* orthorhombic Cu2 Pd1 Sb2 (space group Pmn2<sub>1</sub>): r²SCAN+rVV10 magnetic moment 0.00 μB per formula unit
* cubic Fe4 Mn1 Ti1 (space group F-43m): WC net magnetic moment per f.u. 10.13 μ_B
* PbZrO4 (space group I41/a): DFT-r2SCAN magnetic moment 0.00 μB per formula unit
* orthorhombic Ca3 Ga1 La1 Sb4 (space group Cmcm): DFT-r2SCAN total magnetic moment 0.00 μB per formula unit
* orthorhombic In1 N2 Sc1 (space group Pna2<sub>1</sub>): DFT-r2SCAN magnetic moment per formula unit 0.00 μB
* WFe2B3 (space group C2/m): DFT (LDA) (remark: another spin order may be lower) magnetic moment 1.61 μB per formula unit
* hexagonal Cs1 Np1 Te2 (space group P6<sub>3</sub>/mmc): r²SCAN+rVV10 total spin moment per formula unit 4.0 μB
* cubic F6 Ga2 Mo1 Na1 (space group Fm-3m): sX-LDA (remark: another spin order may be lower) total spin moment 3.0 μB per formula unit
* monoclinic H1 O3 P1 Tl1 (space group P2<sub>1</sub>/c): DFT-HSE06 total magnetic moment 0.00 μB per formula unit
* PtSnTe (space group P213): DFT-HSE06 magnetic moment 0.00 μB/formula unit
* hexagonal Ge6 Ni6 U1 (space group P6/mmm): HSE12 (remark: another spin order may be lower) net magnetic moment 5.31 μB per formula unit
* orthorhombic Cr2 F2 Ge1 O4 (space group Pnma): DFT-PBEsol (remark: not the ground state) M<sub>tot</sub> 6.00 μB per formula unit